Computed values

With PBEsol, we obtain for PtTiSi (space group No. 216) a unit-cell volume (Z = 4) of 193.7 Å³ and a volume per atom of 16.14 Å³.

Calculations on Cu$_2$CoI$_4$ (space group No. 121) with HSE06 yield a unit-cell volume of 455.0 Å³, a number of formula units Z of 2 and a volume per atom of 32.50 Å³.

Calculations on LaZnSi (space group No. 187) with r2SCAN+SOC yield a unit-cell volume (Z = 1) of 67.82 Å³.

With rVV10, we obtain for cadmium gallium telluride (space group No. 166) a unit-cell volume (hexagonal axes, 21 atoms) of 691.5 Å³.

With PET-OMat-S (machine-learned potential), we obtain for Cu$_3$AsS$_4$ (space group No. 42) a unit-cell volume of 595.7 Å³ and a number of formula units Z of 4.

With r2SCAN+rVV10, we obtain for Hg$_{11}$Te$_{12}$ (space group No. 111) a unit-cell volume (23 atoms) of 786.1 Å³ and a volume per atom of 34.18 Å³.

With PET-OMat-S+D3(BJ) (machine-learned potential), we obtain for GaBAs$_2$ (space group No. 156) a unit-cell volume (Z = 1) of 72.21 Å³.

Calculations on Ca2PtP (space group Amm2) with r²SCAN yield a unit-cell volume of 183.6 Å³, a number of formula units Z of 2 and a volume per atom of 22.95 Å³.

With r²SCAN, we obtain for lead(IV) fluoride (space group No. 139) a unit-cell volume (Z = 2) of 146.9 Å³.

With Stillinger-Weber (force field), we obtain for CdZnTe$_2$ (space group No. 31) a unit-cell volume of 248.3 Å³, a number of formula units Z of 2 and a volume per atom of 31.03 Å³.

Calculations on Ag$_5$Cu (space group No. 123) with TM yield a unit-cell volume (6 atoms) of 95.22 Å³.

Calculations on PtIr$_4$Al$_5$ (space group No. 83) with r²SCAN yield a unit-cell volume of 136.3 Å³ and a number of formula units Z of 1.